Simulation summary

When Fe6CoGe in Fm-3m is calculated with r²SCAN, the magnetic moment per atom is 2.24 μ_B/atom. We ran SCAN on VSn2PtS8 in P-3m1 and found that its magnetic moment per atom is 0.08 μ_B/atom. We ran r²SCAN on CuInLa$_{2}$ in Fm$\bar{3}$m, cubic and found that its spectral position of the reflectivity minimum is 650 nm and its minimum reflectance of the dip is 52 %. We ran r2SCAN+rVV10 with HSE06 band edges on a N substitutional on S in DyPSSe$_{3}$ in P$\bar{1}$, triclinic and found that its FWHM at 300 K of the luminescence from electron capture by a centre of charge 0 is 0.41 eV.